When NaNb2O5 (Cmmm) is calculated with MACE-MPA-0 (machine-learned potential), the volume of the conventional unit cell is 206.7 Å³ and the number of atoms in the cell is 16. We ran CAM-B3LYP on sodium hydrogen sulfide (P21/m) and found that its cell volume V is 103.8 Å³ and its number of formula units Z is 2. When As4Ca2Cs4MgZn (I-42m) is calculated with r²SCAN, the unit cell volume (24 atoms) is 796.5 Å³. We ran r²SCAN on the Fe-Rh-Al compound FeRh4Al3 (Im-3m) and found that its cell volume V is 212.0 Å³, its number of formula units Z is 2 and its volume per atom is 13.25 Å³. We ran GGA-PBE on the La-Y compound LaY (R3m) and found that its cell volume (hexagonal axes) is 625.5 Å³ and its number of atoms in the cell is 18. We ran GGA-PBEsol on magnesium metavanadate (C2/m) and found that its unit cell volume is 237.0 Å³, its number of formula units Z is 2 and its volume per atom is 13.17 Å³. When strontium bromide iodide (Pnma) is calculated with r²SCAN+rVV10, the unit cell volume is 396.5 Å³, the number of atoms in the cell is 12 and the volume per atom is 33.04 Å³. When LaBi2 (Cmce) is calculated with MACE-MPA-0 (machine-learned potential), the volume of the conventional unit cell is 806.4 Å³, the number of atoms in the cell is 24 and the volume per atom is 33.60 Å³. We ran GGA-PBEsol on lithium orthovanadate (I-43m) and found that its cell volume V is 531.4 Å³, its number of atoms in the cell is 64 and its volume per atom is 8.303 Å³. When NbC (P63/mmc) is calculated with GGA-PBE, the volume of the conventional unit cell (Z = 2) is 52.82 Å³. When ordered Ag3Al0.5In1.5 (Cm) is calculated with r²SCAN, the unit cell volume is 380.5 Å³ and the number of atoms in the cell is 20. We ran r²SCAN+rVV10 on STe2Y3 (C2/m) and found that its volume of the conventional unit cell is 630.0 Å³ and its number of formula units Z is 4. When SrMnO3 (Pnma) is calculated with r²SCAN, the cell volume V (Z = 4) is 250.2 Å³. We ran r²SCAN on HfNb11N20 (hafnium niobium nitride) (Pm) and found that its unit cell volume (32 atoms) is 415.0 Å³ and its volume per atom is 12.97 Å³. We ran r²SCAN on the Ba-Au-Zn-Bi compound Ba2Au6ZnBi (C2/m) and found that its cell volume V (Z = 2) is 525.2 Å³. When the Fe-Rh-Cu-Ga compound FeRh4CuGa2 (P4/mmm) is calculated with r²SCAN, the unit cell volume is 105.7 Å³ and the number of atoms in the cell is 8. When the Y-Zn-Al compound YZnAl (P63/mmc) is calculated with SG4, the cell volume V is 120.7 Å³, the number of atoms in the cell is 6 and the volume per atom is 20.11 Å³. We ran LDA on Ni3GaSi2 (nickel gallium silicide) (P6/mmm) and found that its unit cell volume (6 atoms) is 75.18 Å³. When RuNi3Co3Al (R3m) is calculated with r²SCAN, the volume of the unit cell (hexagonal axes, 24 atoms) is 277.5 Å³. We ran r²SCAN on chalcopyrite CuInSe2 (I-42d) and found that its cell volume is 393.1 Å³ and its number of atoms in the cell is 16. When α-quartz SiO2 (P3121) is calculated with PET-OMat-S (machine-learned potential), the unit cell volume is 119.7 Å³ and the number of formula units Z is 3. When KRbHfCl6 (potassium rubidium hafnium chloride) (F-43m) is calculated with SevenNet-0 (machine-learned potential), the volume of the conventional unit cell (36 atoms) is 1094 Å³ and the volume per atom is 30.39 Å³. We ran r²SCAN on Cs2MgCdBr6 (cesium magnesium cadmium bromide) (P-3m1) and found that its volume of the conventional unit cell is 342.2 Å³ and its number of atoms in the cell is 10. We ran r²SCAN on La2PdCu3P4 (lanthanum palladium copper phosphide) (P-4m2) and found that its unit cell volume (Z = 1) is 170.4 Å³. When Mg2Sr Laves phase is calculated with r²SCAN, the unit-cell volume (12 atoms) is 376.9 Å³. When Cd3Hg2ZnS6 (P3m1) is calculated with MS0, the unit cell volume is 297.2 Å³ and the number of atoms in the cell is 12. We ran r²SCAN on Pt2Nb11N10 (platinum niobium nitride) (R3m) and found that its volume of the conventional unit cell (hexagonal axes) is 799.7 Å³ and its number of formula units Z is 3. We ran SevenNet-0 (machine-learned potential) on cubic cobalt diselenide (Pa-3) and found that its conventional cell volume is 200.5 Å³ and its number of formula units Z is 4. When MgZr2Pt4Zn (R-3m) is calculated with r²SCAN+SOC, the cell volume (hexagonal axes) is 405.4 Å³ and the number of formula units Z is 3. We ran r²SCAN on AsCu2SiSr (I4mm) and found that its unit cell volume (10 atoms) is 178.7 Å³ and its volume per atom is 17.87 Å³. When Al3As4In3P2 (P3m1) is calculated with HSE06, the volume of the conventional unit cell (Z = 1) is 295.8 Å³ and the volume per atom is 24.65 Å³. When the Y-Mo-Ga compound YMo2Ga2 (I4/mmm) is calculated with r²SCAN, the unit-cell volume (10 atoms) is 181.4 Å³ and the volume per atom is 18.14 Å³.